DFT results

| crystal | symmetry | theory | result |
|---|---|---|---|
| Al2S3 | I41md | AM05 | unit cell volume (Z = 4) 479.5 Å³ |
| ordered Si₀.₂₅Ge₀.₇₅ | P4̄m2, No. 115 | GGA-PBE | unit cell volume 91.45 Å³; number of atoms in the cell 4; volume per atom 22.86 Å³ |
| GaAl2As3 | I-4m2 | PET-OMat-S (machine-learned potential) | unit cell volume 283.6 Å³; number of formula units Z 2; volume per atom 23.63 Å³ |
| intermetallic Y₂RhAg | Fm3̄m, No. 225 | GGA-PBEsol | unit cell volume (16 atoms) 336.6 Å³ |